palladium(II) oxide chloride (I4<sub>1</sub>/amd), neutral palladium-site vacancy (V<sub>Pd</sub>), 30-atom supercell, referenced to the pure elements by r2SCAN → formation energy 2.14 eV
Ti2Nb2Ge7Si (C2), neutral Nb vacancy (next to 8 Ge and 2 Si), 24-atom cell, from the pure elements by r2SCAN → formation energy 2.83 eV